Calculated properties

We ran HSE06, as a correction to r²SCAN on the (111) surface of Ba₂ZnTeO₆ [Fm3̄m] and found that its surface EA (HSE06) is 2.99 eV and its surface ionization energy (HSE06) is 5.74 eV.
When NaHg2OsO4 [I-4m2] is calculated with r²SCAN+rVV10 shifted to the HSE06 gap, the long-wavelength refractive index is 2.05, the optical permittivity ε_opt is 4.20, the 589 nm refractive index is 2.16, the static electronic birefringence is 0.141, the birefringence at 589 nm is 0.224 and the energy at which direct absorption first reaches 1 per micrometre is 1.49 eV.
When AgSbTe [Pnma] is calculated with r²SCAN, the formation energy is -0.06 eV/atom.
When Pb2VCl6 [R-3] is calculated with r²SCAN+U+rVV10, the calculated E_gap is 1.68 eV.
We ran GGA-PBEsol on InAl2P2Sb [P3m1] (on the lattice of GaAl2P2Sb) and found that its mean density of states in a window of roughly ±0.2 eV centred on EF is 0.169 states/eV per atom.
When Pd₁₄Ag₄Hg₁₆Cd₁₅S₁₀ [P4̄m2] is calculated with r²SCAN+rVV10, the theoretical density is 9.80 g cm⁻³, the energy relative to competing phases is 41 meV/atom, the cohesive energy is 2.72 eV/atom and the N(EF) is 0.20 per eV per atom.
When K3YLu2Te6 [C2/m] is calculated with DD-r²SCANH, the calculated E_gap is 2.54 eV.
When Zr₇Co₂Se₂ [Imm2] is calculated with r²SCAN, the Fermi-level density of states is 0.90 per eV per atom.